Computed values

We ran r²SCAN on half-Heusler ErPtBi and found that its states at the Fermi level is 0.018 per eV per atom.

When C₆H₇AuN₄ in P-1 is calculated with r2SCAN with spin–orbit coupling, the valence spin splitting is 0.00 meV, the valence spin splitting coefficient α is 0.00 eV Å, the conduction spin splitting is 0.00 meV and the conduction spin splitting coefficient α is 0.00 eV Å.